Computed values

When monoclinic AgBr₂Cl₂Cu (space group C2, monoclinic) is calculated with rVV10 (remark: not the ground state), the mean distance from Ag to its 4 nearest neighbours is 2.599 Å and the mean distance from Cu to its 4 nearest neighbours is 2.369 Å.